Computed values

orthorhombic Pt5RhNi6 in Immm / r²SCAN / magnetization: 0.61 T / DOS spin polarization at E_F: -62 %
monoclinic Zn2Eu2P3 in C2/m / r²SCAN / second-order elastic constant C44: 55.5 GPa / second-order elastic constant C55: 47.1 GPa / second-order elastic constant C66: 43.0 GPa / second-order elastic constant C15: -10.2 GPa / second-order elastic constant C25: 3.3 GPa / second-order elastic constant C35: -4.0 GPa
triclinic Pt2RhNi7 in P-1 / r²SCAN / theoretical band-gap energy: 0.00 eV
hexagonal SnCo3Ge2 in P6/mmm / r²SCAN / bulk modulus: 168 GPa
orthorhombic mercury hydroxyfluoride (Hg(OH)F) in P212121 / r²SCAN / maximum thickness-shear electromechanical coupling coefficient k²: 0.1 % / maximum effective transverse piezoelectric coefficient e_31,f: 0.06 C/m² / highest figure of merit for piezoelectric energy harvesting: 0.05 GPa
orthorhombic Co5B16 (001) in Pmma, terminated by B over 2 Co, a half layer of B and 2 B / r²SCAN / isotropic surface stress f (tensile positive): 1.5 N/m
rhombohedral AuCu6 in R-3m / r²SCAN / ρ × λ (worst axis): 8.38 ×10⁻¹⁶ Ω m²
orthorhombic In2PbO5 in Cmcm, V_O^{0} defect, in the oxygen-rich limit / r²SCAN / defect formation enthalpy ΔH_f: 1.72 eV
orthorhombic FeY3O6 in Cmc21, temp. 600 K / r2SCAN+U / frequency below which phonons contribute 50% of κ_L in 100 nm grains: 72 cm^-1 / frequency below which phonons contribute 90% of κ_L in 100 nm grains: 235 cm^-1
Ba0.754Sr0.246O in Fm-3m, random alloy / HSE / theoretical band-gap energy: 3.56 eV
InVO4 in I41/amd / r²SCAN / electron effective mass m_n* (density of states): 4.2 mₑ / effective conduction band density of states (300 K): 2.1e+20 cm⁻³ / CB1–CB2 separation: 0.58 eV / effective mass of a hole (m*_h): 3.9 mₑ / m_h* (DOS): 4.2 mₑ / effective density of states in the valence band at room temperature: 2.2e+20 cm⁻³
rhombohedral Zn6RuNiSr2 in R-3m / r²SCAN / bulk modulus: 68 GPa
triclinic FeZnP2O7 in P-1 / r2SCAN+U / electron effective mass m_n* (density of states): 0.59 mₑ / effective conduction band density of states (300 K): 1.1e+19 cm⁻³ / ΔE to next CB (same spin): 0.32 eV / m_h* (DOS): 26 mₑ / effective density of states in the valence band at room temperature: 3.3e+21 cm⁻³ / energy separation to the next valence band of the same spin: 0.23 eV
tetragonal AlCuSm2 in P4/mmm / GGA-PBEsol / theoretical band-gap energy: 0.00 eV
orthorhombic MgCs2BrClI2 in Immm / LDA / static dielectric constant: 7.1
Pb2HgO2Cl2 in C2/m / r2SCAN+rVV10 / distance to the convex hull: 0.0 meV/atom / cohesive energy: 3.39 eV/atom / crystal density: 7.92 g cm⁻³ / ΔE_f with SOC: -1.125 eV/atom
orthorhombic Mo2VTa3Si12 in C222 / r²SCAN / V/N: 13.7 Å^3/atom
hexagonal GaTlSSe in P63mc, +2.4% biaxial strain parallel to (0001) / SCAN+rVV10 / strain energy per atom: 8.761 meV/atom / mean in-plane normal stress in the tension-positive convention: 2.289 GPa
orthorhombic ZnAuLa in Pnma / r²SCAN / unscreened Drude plasma frequency ħω_p: 3.32 eV / lowest bare plasma energy over all polarisations: 2.88 eV / lowest plasmon excitation energy: 12.46 eV / localized surface plasmon resonance quality factor −ε_1/ε_2 at 633 nm: 0.71 / fraction of incident sunlight absorbed by an opaque specimen: 34 % / luminous transmittance T_lum for a 10 nm thin film: 35 %
monoclinic La6SbAs5 in C2/m, 121Sb Mössbauer spectrum / r2SCAN+rVV10 / Sb Mössbauer shift δ (w.r.t. InSb): 0.98 mm/s / nuclear quadrupole coupling constant of antimony: -0.08 mm/s / V_zz(Sb): 0.193 ×10²¹ V/m² / η of the EFG at Sb: 0.59
rhombohedral InPd8Ba3 in R3m / r²SCAN / hyperbolic bandwidth: 0.00 eV / average interband ε₂ between 800 and 2500 nm: 25
orthorhombic InAu2PtSr in Imm2 / r²SCAN / hyperbolic bandwidth: 0.00 eV / average interband ε₂ between 800 and 2500 nm: 29
CmIr2 in Fd-3m / r²SCAN / unscreened Drude plasma frequency ħω_p: 2.83 eV / lowest plasmon excitation energy: 14.93 eV / localized surface plasmon resonance quality factor −ε_1/ε_2 at 633 nm: 0.26 / fraction of incident sunlight absorbed by an opaque specimen: 34 % / luminous transmittance T_lum for a 10 nm thin film: 14 % / average interband ε₂ between 800 and 2500 nm: 62
tetragonal Ti2Y2O5Te2 in I4/mmm, temp. 600 K / r2SCAN+rVV10 / 50% quantile of the κ_L-weighted phonon frequency distribution: 56 cm^-1 / 90% quantile of the κ_L-weighted phonon frequency distribution: 319 cm^-1
monoclinic AgSr2SbO6 in P21/c / r²SCAN / specific heat at constant volume at 298 K: 0.398 J/g·K
Sc3ZnN in Cmmm / r²SCAN / density of states at the Fermi energy: 0.37 per eV per atom
orthorhombic Ni3La4Ca2N6 in Immm, double counting: fixed, bands: pbesol, kelvin: 600 / PBEsol+DMFT at 600 K with a fixed double counting, paramagnetic / charge gap of the paramagnetic DMFT solution: 0.0 eV / DFT+DMFT mass enhancement factor: 2.47 / Sommerfeld coefficient γ per formula unit from DMFT: 56.4 mJ/(mol K²) / largest PM-state long-lived site magnetic moment along one axis calculated with DMFT: 0.57 μB / largest instantaneous local magnetic moment along one axis from DMFT: 1.10 μB
m-zirconium(IV) oxide, Ga_Zr-Hf_Zr associate / PBE0 (remark: the host may rearrange around Ga_Zr–Hf_Zr(+2); the host may rearrange around Ga_Zr(+2)) / binding energy E_b (positive if bound) for Ga_Zr^{2+} + Hf_Zr^{0} ⇌ (Ga_Zr-Hf_Zr)^{2+}: 0.00 eV
orthorhombic Zn8Au2Cu3 in Cmmm / r²SCAN / CIELAB lightness L*: 92 / a* (CIELAB colour): -1 / CIELAB b* (+ yellow, − blue): 9 / metric chroma C*_ab: 9
LiTcO4 in P-1 / r²SCAN / distance to the convex hull: 0.0 meV/atom / cohesive energy: 4.99 eV/atom / crystal density: 3.30 g cm⁻³
Pm-3m HoRh(110) on P63/mmc Ru(10-11), fit 4 / r2SCAN+rVV10 / W_sep: 3.80 J/m2 / closest atomic contact across the interface: 2.49 Å / work function of HoRh minus that of Ru: -1.27 eV
rhombohedral sodium metaborate (NaBO2) in R-3c / optB86b-vdW / theoretical E_g^dir: 4.30 eV